Computed values

Pb5I2F8 in R3m was studied in r²SCAN+rVV10, where its effective hole mass parallel to the ab plane equals 1.2 m₀.